{"formula": "Gd3ScO", "sg": "Pm-3m", "xc": "r2SCAN", "asymmetry parameter η of the O EFG tensor": 0.00, "magnitude of the O quadrupole coupling constant [MHz]": 0.239, "maximum oxygen nuclear quadrupole resonance (NQR) frequency [MHz]": 0.072}
{"formula": "Ca3SbP", "sg": "Pnma", "xc": "r²SCAN+rVV10", "energy above the hull (EAH) [meV per atom]": 0.0, "E_coh [eV/atom]": 3.88, "volumetric mass density [g/cc]": 2.99, "formation enthalpy with spin-orbit coupling [eV/atom]": -1.287}
{"formula": "TaWB3", "sg": "Cmcm", "xc": "r2SCAN", "remark": "metallic, and in good metals electrons carry most of the heat", "Pugh's ductility index (B/G)": 1.53, "longitudinal sound velocity [km s⁻¹]": 6.76, "shear wave velocity [km s⁻¹]": 4.00, "mean sound speed [km s⁻¹]": 4.43, "T_Debye [K]": 620, "lower limit of lattice thermal conductivity [W/m-K]": 1.8}
{"formula": "Ta8CoSi3", "sg": "P4/mcc", "xc": "r2SCAN", "V/N [Å³ per atom]": 16}
{"formula": "VGeO4", "sg": "I-4", "case": "-3% [001] uniaxial strain", "xc": "LDA", "average DOS within approximately ±0.2 eV of the Fermi level [states/eV per atom]": 0.566, "spin polarisation near the Fermi level [%]": 99.65, "largest on-site spin moment [μ_B]": 0.874}
{"formula": "R32 Ni3S2(10-11) on a Fm-3m LaN(100) substrate", "xc": "r²SCAN+rVV10", "shortest nearest-neighbour distance across the interface [Å]": 1.78, "interfacial dipole [eV]": 1.92}
{"formula": "Mg4RhIn3", "sg": "P4/mmm", "xc": "r2SCAN", "mean Mg Bader volume [Å3]": 7.1, "mean Rh Bader volume [Å3]": 30.2, "mean In Bader volume [Å3]": 35.2}
{"formula": "In4BiS3", "sg": "I4/mmm", "case": "under an applied pressure of 6 GPa", "xc": "PBEsol", "V/N [Å³ per atom]": 22}
{"formula": "Ba2GeS4", "sg": "Pnma", "xc": "r²SCAN+rVV10 and r²SCAN", "vibrational frequency with the highest IR intensity [cm^-1]": 408, "highest infrared intensity among the vibrational modes [km/mol]": 445, "sum of infrared (IR) band intensities [km/mol]": 2352, "wavenumber of the highest-lying longitudinal polar phonon [cm^-1]": 441}
{"formula": "a-GeAsSbTe (atomic ratio Ge:As:Sb:Te = 46:5:19:30)", "xc": "r²SCAN+rVV10", "remark": "a learned potential made the glass; its conductivities tend to be high", "Cahill minimum lattice thermal conductivity at room temperature [W/m-K]": 0.35, "Cahill–Pohl κ_min in the high-temperature limit [W/m-K]": 0.36, "longitudinal sound velocity vl [km s⁻¹]": 2.85, "transverse acoustic velocity [km s⁻¹]": 1.61}
{"formula": "ZnHfN2", "sg": "I-42d", "xc": "r2SCAN", "electron eff. mass (ab plane) [m0]": 0.58, "effective electron mass in the c direction [m0]": 0.78}
{"formula": "chalcopyrite copper indium diselenide", "sg": "I-42d", "xc": "r²SCAN+SOC", "remark": "The undoped crystal's own electrons and holes change the coefficient by 10 μV/K or more up to 10¹⁹ per cm³ at 300 K, up to 10²⁰ at 600 K and up to 10²⁰ at 900 K, and the second set's often at heavier doping and lower temperature too. Those values, of which some even have their sign reversed, hang on the gap, and on giving electrons and holes the same relaxation time. r2SCAN can close a real gap", "S (undoped, 300 K) [μV K⁻¹]": -64, "S (undoped, 600 K) [μV K⁻¹]": -66, "S (undoped, 900 K) [μV K⁻¹]": -58}